crystal & symmetry & system & method & result & lab value \\
\hline
K2NaO(NO2) & I4cm & - & r2SCAN shifted to the HSE06 gap & static index of refraction (electronic only) 1.77; electronic dielectric constant 3.12; refractive index at 589 nm 1.65; long-wavelength refractive-index anisotropy 0.130; Δn(589 nm) 0.376; threshold energy for direct absorption of 1 per micrometer 1.89 eV & - \\
PdGa$_2$Te$_4$ & I4/m, #87 & temperature: 600, bands: hse06, carriers: electrons, doping: 19 & strained cells' levels (r2SCAN, without spin-orbit coupling) & deformation potential constant E$_1$ for electrons 1.2 eV & - \\
Fe4PtPd & F-43m & - & GGA-PBEsol & cell volume per atom 12 Å³/atom & - \\
P6$_3$/mmc AuSn(0001) on P-3m1 Ge$_2$Sb$_2$Te$_5$(0001) & - & - & r2SCAN+rVV10 & shortest interatomic distance across the interface 2.96 Å; interface dipole Δ 0.24 eV & - \\
Ba3WN4 & Pmn21 & - & r2SCAN shifted to the HSE06 gap & computed E$_{onset}$ − E$_g$ 0.58 eV; threshold energy for direct absorption of 10 per micrometer 3.40 eV; α$_{direct}$ at λ = 589 nm 0.00 per μm; ideal solar cell efficiency for a 0.5 μm thick absorber with direct absorption only 3.2 % & - \\
CuAl3SiAs4Te & P1 & temperature: 300 & Boltzmann equation in PET-MAD, on a structure that the potential relaxed and DFT didn't & direction-averaged lattice thermal conductivity at 300 K from the phonon BTE with a machine-learning interatomic potential 14.70 W/(m K); largest eigenvalue of the κ$_l$ tensor at 300 K (MLIP + BTE) 15.63 W/(m K); lattice contribution to the thermal conductivity at 300 K, minimized over direction (Boltzmann equation, ML interatomic potential) 14.01 W/(m K); max-to-min anisotropy ratio of the phonon thermal conductivity at 300 K from BTE calculations with a machine-learned force field 1.12; average lattice thermal conductivity without isotope scattering at 300 K from the Boltzmann transport equation with a machine-learned interatomic potential 14.90 W/(m K); MLIP-BTE average phonon linewidth normalized by frequency at 300 K 0.71 % & - \\
Zr$_2$Rh$_3$Pt$_3$ & Pmmm, #47 & - & r²SCAN & cell volume per atom 16 Å³/atom & - \\
1T-ZrTe$_2$ & - & - & PBEsol with spin–orbit coupling & electron-phonon coupling strength 0.38; proportion of the total e-ph coupling strength λ carried by the three lowest-lying branches 29 %; SC transition temperature (Tc) 0.13 K; anisotropic T$_c$ 0.18 K; McMillan superconducting critical temperature 0.15 K; Tc (Allen-Dynes) 0.16 K & - \\
LaIrSi3 & I4mm & - & linear response in r2SCAN & electron-phonon coupling constant λ (r2SCAN) 0.43 & electron–phonon coupling constant 0.41 (by McMillan's formula) \\
Ca8Sb5Te & I-4 & - & r2SCAN+rVV10 & total DOS at the Fermi energy calculated with SOC 0.39 per eV per atom & - \\
Sc$_4$ZrRh$_5$ & P4/mmm, #123 & $\mathrm{Hf_{Zr}}$ defect, 1 of 4 replaced & GGA-PBEsol & substitutional energy -0.2 eV & - \\
RbLiUBr$_6$ & P-31c, #163 & - & r2SCAN+U shifted to the HSE06 gap & threshold energy for direct absorption of 1 per micrometer 3.15 eV; computed E$_{onset}$ − E$_g$ 0.01 eV; threshold energy for direct absorption of 10 per micrometer 4.05 eV; α$_{direct}$ at λ = 589 nm 0.00 per μm; ideal solar cell efficiency for a 0.5 μm thick absorber with direct absorption only 0.8 % & - \\
Sc$_2$O$_2$S & Fddd, #70 & - & r²SCAN & energy offset between the first and second valence bands 0.00 eV & - \\
InSiTe & R-3m, #166 & - & r2SCAN and r2SCAN+rVV10 & electronic dielectric constant 9.52; ionic dielectric constant 1.63; refr. index 3.08; birefringence Δn 0.216; sub-bandgap reflectance 0.261; electronic polarisability 15.8 Å³ per formula unit & - \\
TiTaC$_2$ & P4/mmm, #123 & - & r²SCAN & imaginary part of the dielectric constant due to interband transitions at 0.5 eV 13; imaginary part of the dielectric constant due to interband transitions at 0.75 eV 8.4; imaginary part of the dielectric constant due to interband transitions at 1 eV 6.6; imaginary part of the dielectric constant due to interband transitions at 1.25 eV 7.0; imaginary part of the dielectric constant due to interband transitions at 1.5 eV 7.1; imaginary part of the dielectric constant due to interband transitions at 2 eV 7.3 & - \\
Mo$_2$Cr & P-3m1, #164 & (0001) surface plane, t$_{film}$ = 13.2 Å & r²SCAN & electronic DOS in a window of about ±0.2 eV centered on the Fermi energy 0.856 states/eV per atom & - \\